rhombohedral Al6C3N2 in R-3m, No. 166
functional: r2SCAN + SOC
remark: The undoped crystal's own electrons and holes change the coefficient by 10 μV/K or more up to 10²⁰ per cm³ at 300 K, up to 10²¹ at 600 K and up to 10²¹ at 900 K, and the second set's often at heavier doping and lower temperature too. Those values, of which some even have their sign reversed, hang on the gap, and on giving electrons and holes the same relaxation time. r2SCAN can close a real gap. HSE06 gives these bands a gap of 0.40 eV
undoped Seebeck coefficient at 300 K in the density-of-states scattering model: -133 μV/K
undoped Seebeck coefficient at 600 K in the density-of-states scattering model: -122 μV/K
undoped Seebeck coefficient at 900 K in the density-of-states scattering model: -115 μV/K

monoclinic Sr2AuP in P2_1/m, No. 11
functional: r2SCAN + SOC
remark: The undoped crystal's own electrons and holes change the coefficient by 10 μV/K or more up to 10¹⁹ per cm³ at 900 K, and the second set's often at heavier doping and lower temperature too. Those values hang on the gap, and on giving electrons and holes the same relaxation time. r2SCAN usually makes a gap too narrow. HSE06 gives these bands a gap of 1.18 eV
undoped Seebeck coefficient at 600 K in the density-of-states scattering model: -744 μV/K
undoped Seebeck coefficient at 900 K in the density-of-states scattering model: -521 μV/K

orthorhombic HfCoP in Pnma, No. 62
functional: r2SCAN + SOC
remark: The undoped crystal's own electrons and holes change the coefficient by 10 μV/K or more up to 10²¹ per cm³ at 300 K, up to 10²¹ at 600 K and up to 10²¹ at 900 K, and the second set's often at heavier doping and lower temperature too. Those values, of which some even have their sign reversed, hang on the overlap, and on giving electrons and holes the same relaxation time. r2SCAN can close a real gap. HSE06 gives these bands no gap
undoped Seebeck coefficient at 300 K in the density-of-states scattering model: -36 μV/K
undoped Seebeck coefficient at 600 K in the density-of-states scattering model: -50 μV/K
undoped Seebeck coefficient at 900 K in the density-of-states scattering model: -44 μV/K

monoclinic La2AgP2O in C2/m, No. 12
functional: r2SCAN + SOC
remark: The undoped crystal's own electrons and holes change the coefficient by 10 μV/K or more up to 10¹⁹ per cm³ at 600 K and up to 10²⁰ at 900 K, and the second set's often at heavier doping and lower temperature too. Those values hang on the gap, and on giving electrons and holes the same relaxation time. r2SCAN usually makes a gap too narrow. HSE06 gives these bands a gap of 0.57 eV
undoped Seebeck coefficient at 300 K in the density-of-states scattering model: -96 μV/K
undoped Seebeck coefficient at 600 K in the density-of-states scattering model: 25 μV/K
undoped Seebeck coefficient at 900 K in the density-of-states scattering model: 56 μV/K

monoclinic Ca2W3O8 in Cm, No. 8
functional: r2SCAN+U + SOC
undoped Seebeck coefficient at 900 K in the density-of-states scattering model: 250 μV/K

stannite Cu2HgGeS4 in I-42m
functional: HSE06 + SOC
undoped Seebeck coefficient at 600 K in the density-of-states scattering model: -913 μV/K
undoped Seebeck coefficient at 900 K in the density-of-states scattering model: -603 μV/K

sulvanite Cu3VS4 in P-43m
functional: r2SCAN + SOC
remark: The undoped crystal's own electrons and holes change the coefficient by 10 μV/K or more up to 10¹⁸ per cm³ at 900 K, and the second set's often at heavier doping and lower temperature too. Those values hang on the gap, and on giving electrons and holes the same relaxation time. r2SCAN usually makes a gap too narrow. HSE06 gives these bands a gap of 2.01 eV
undoped Seebeck coefficient at 600 K in the density-of-states scattering model: 894 μV/K
undoped Seebeck coefficient at 900 K in the density-of-states scattering model: 633 μV/K

C14 HfAl2 in P6_3/mmc, No. 194
functional: HSE06 + SOC
undoped Seebeck coefficient at 600 K in the density-of-states scattering model: -27 μV/K
undoped Seebeck coefficient at 900 K in the density-of-states scattering model: -32 μV/K

rhombohedral B4C in R-3m, No. 166
functional: r2SCAN + SOC
undoped Seebeck coefficient at 900 K in the density-of-states scattering model: 536 μV/K

tetragonal Sr4CaTe5 in I4/mmm, No. 139
functional: r2SCAN + SOC
undoped Seebeck coefficient at 900 K in the density-of-states scattering model: -243 μV/K

tetragonal Hf2Pd2AlBi in I-42d, No. 122
functional: HSE06 + SOC
undoped Seebeck coefficient at 300 K in the density-of-states scattering model: -859 μV/K
undoped Seebeck coefficient at 600 K in the density-of-states scattering model: -418 μV/K
undoped Seebeck coefficient at 900 K in the density-of-states scattering model: -277 μV/K

hexagonal BaPt in P6_3/mmc, No. 194
functional: HSE06 + SOC
undoped Seebeck coefficient at 300 K in the density-of-states scattering model: -6 μV/K
undoped Seebeck coefficient at 600 K in the density-of-states scattering model: 3 μV/K
undoped Seebeck coefficient at 900 K in the density-of-states scattering model: 9 μV/K